DFT results

Ir(100) deposited on YScO₃(100), fit 2 was studied in r2SCAN+rVV10 (remark: this method failed a lab check: work of separation), where its work of separation equals 2.13 J/m².

SnGeOF₂ (C2/m) was studied in r2SCAN+rVV10, where its field gradient Vzz (O) equals -8.61 ×10²¹ V/m², its field gradient's asymmetry (O) equals 0.27, its quadrupole coupling size (O) equals 5.33 MHz, its highest NQR line (O) equals 1.58 MHz, its field gradient Vzz (F) equals 10.2 ×10²¹ V/m² and its field gradient's asymmetry (F) equals 0.17.

Within r2SCAN meta-GGA, Y4Mg3Ni2 (P2/m) is found to have a resistivity times mean free path along worst axis of 42.3 ×10⁻¹⁶ Ω m².

Within r2SCAN meta-GGA, VRuRh₄ (Cmmm) (remark: metallic, and in good metals electrons carry most of the heat) is found to have a bulk over shear modulus of 1.83, a longitudinal sound speed of 6.48 km/s, a transverse sound speed of 3.64 km/s, a mean sound speed of 4.06 km/s, a Debye temperature of 507 K and a minimum lattice thermal conductivity of 1.3 W/(m K).

Holes in MgTiN2 (Pnma) was studied in r2SCAN+SOC (remark: The undoped crystal's own electrons and holes change the coefficient by 10 μV/K or more up to 10¹⁸ per cm³ at 900 K, and the second set's often at heavier doping and lower temperature too. Those values hang on the gap, and on giving electrons and holes the same relaxation time. r2SCAN usually makes a gap too narrow. HSE06 gives these bands a gap of 1.65 eV), where its Seebeck coefficient at 600 K (doping 1e+18 per cm³) equals 492 μV/K, its Seebeck coefficient at 600 K (doping 1e+19 per cm³) equals 297 μV/K and its Seebeck coefficient at 600 K (doping 1e+20 per cm³) equals 125 μV/K.

C₇H₁₆N₂O₄S (P1̄) was studied in r2SCAN+rVV10, where its mean Bader charge (C) equals 0.33 e, its mean Bader charge (H) equals 0.13 e, its mean Bader charge (O) equals -1.36 e, its mean Bader charge (N) equals -1.12 e and its mean Bader charge (S) equals 3.30 e.

Within HSE06 hybrid DFT, sodium perruthenate (NaRuO₄) (I4₁/a) is found to have a calculated least direct gap of 1.80 eV.

Within r2SCAN meta-GGA, Ca₃USc₂P₆ (C2/m) is found to have an electrons per atom (filled shells, U 6d) of 3.1, an electrons per atom (filled shells, U 5f) of 2.7, a band centre from the valence band top (filled shells, U 5f) of -0.64 eV, an electrons per atom (filled shells, Sc 3d) of 1.7, an electrons per atom (filled shells, P 3p) of 4.2 and a band centre from the valence band top (filled shells, P 3p) of -1.47 eV.

Within r2SCAN meta-GGA, Sc₅InGa₃ (P6₃/mcm) is found to have a nearest neighbours (Sc–Ga) of 2.77 Å, a nearest neighbours (Sc–In) of 2.94 Å and a nearest neighbours (Sc–Sc) of 3.03 Å.

Within r2SCAN meta-GGA, La₄MgAgZn₂ (R3̄m) is found to have an interband ε2 (3 eV) of 8.5 and an interband ε2 (5 eV) of 6.0.

Within HSE06 hybrid DFT, scandium incorporated on the cerium sublattice in cubic cerium(IV) oxide (remark: the host may rearrange around Sc_Ce(+2)) is found to have a net spin moment (charge +2) of 3 μB.

Ta₂Ni(110) deposited on rhombohedral GeTe(112̄0) was studied in r2SCAN+rVV10, where its shortest distance across equals 2.61 Å and its interface dipole equals -0.897 eV.

Within r2SCAN+rVV10, Ge₂SeS (Pmc2₁) (evaluated at temperature T = 300 K) is found to have a lattice thermal conductivity (a) of 9.5 W/(m K), a lattice thermal conductivity (b) of 3.4 W/(m K) and a lattice thermal conductivity (c) of 1.6 W/(m K).

Within r2SCAN meta-GGA, SrCaSi (P6̄2m) is found to have a formation energy of -0.51 eV per atom.

Y₂Mn₂Ga₂B (C2/m) ((100) plane strained biaxially by -0.5%) was studied in HSE06 hybrid DFT, where its volume equals 16.5 Å³ per atom.

Within r2SCAN meta-GGA, Ca₂NiSi (R3m) is found to have a mean ε2 of the transitions between bands from 800 to 2500 nm of 24.6, a mean absorption of a small sphere in water from 700 to 1350 nm of 7.5 μm² per μm³ and a mean absorption of a small sphere in water from 400 to 700 nm of 44.2 μm² per μm³.